DFT results

CuAl2SiN4 [P-6m2] by PBEsol -> unit cell volume 79.70 Å³, number of formula units Z 1
CaRh<sub>3</sub> [No. 12] by r2SCAN -> conventional cell volume (24 atoms) 412.8 Å³
Ca7Ir3 [Im-3m] by r2SCAN -> unit cell volume (Z = 4) 1064 Å³
C<sub>6</sub>H<sub>9</sub>GdO<sub>9</sub> [No. 4] by r2SCAN+rVV10 -> unit-cell volume 470.5 Å³, number of formula units Z 2, volume per atom 9.410 Å³
Cs<sub>2</sub>LiEuI<sub>6</sub> [No. 225] by r2SCAN+rVV10 -> unit-cell volume 1710 Å³, number of atoms in the cell 40, volume per atom 42.74 Å³
LaBr<sub>2</sub>F [No. 194] by r2SCAN -> unit cell volume (8 atoms) 225.4 Å³
NaTe<sub>2</sub>O<sub>6</sub> [No. 3] by r2SCAN -> cell volume 256.0 Å³, number of atoms in the cell 18, volume per atom 14.22 Å³
Nb<sub>3</sub>P [No. 82] by r2SCAN -> cell volume V (Z = 8) 527.4 Å³
Hg<sub>11</sub>MoTe<sub>4</sub>S<sub>8</sub> [No. 1] by r2SCAN+rVV10 -> conventional cell volume 677.8 Å³, number of formula units Z 1
CaPtOF<sub>2</sub> [No. 14] by r2SCAN -> cell volume V 1062 Å³, number of atoms in the cell 80
Sn<sub>3</sub>Zn<sub>2</sub>CdSe<sub>3</sub>Te<sub>3</sub> [No. 157] by PET-MAD-S 1.6 (machine-learned potential) -> unit cell volume (12 atoms) 359.7 Å³
ZrSnS<sub>4</sub> [No. 10] by r2SCAN+D3(BJ) -> volume of the conventional unit cell 138.1 Å³, number of atoms in the cell 6